{"formula": "K3Rh8Sb8 (potassium rhodium antimonide)", "sg": "I4/mmm, tetragonal", "xc": "r2SCAN+rVV10", "total magnetic moment per formula unit [μB]": 0.00}
{"formula": "Ir2Ga", "sg": "Pm", "xc": "DFT-r2SCAN", "total magnetic moment [μB/formula unit]": 0.00}